{"compound": "O9 Pb3 Ti2 Zr1", "space_group": "Pm", "method": "MACE-MPA-0+D3(BJ) (machine-learned potential)", "unit-cell volume [Å³]": 203.8, "number of atoms in the cell": 15}